Calculated properties

Within r2SCAN meta-GGA, rhombohedral YMg2Pd4Sn [R-3m, No. 166] is found to have an absorption cross section per unit volume of a small sphere in water from 400 to 700 nm of 22 μm²/μm³ and an absorption cross section per unit volume of a small sphere in water from 700 to 1350 nm of 5.5 μm²/μm³.
Within r2SCAN meta-GGA, cubic BaCaRh4 [F-43m, No. 216] (remark: metallic, and in good metals electrons carry most of the heat) is found to have a bulk modulus divided by modulus of rigidity of 3.54, a speed of longitudinal sound waves of 4.32 km s⁻¹, a transverse wave speed cT of 1.96 km s⁻¹, a mean sound speed of 2.21 km s⁻¹, a θD of 247 K and a minimum phonon thermal conductivity of 0.64 W m-1 K-1.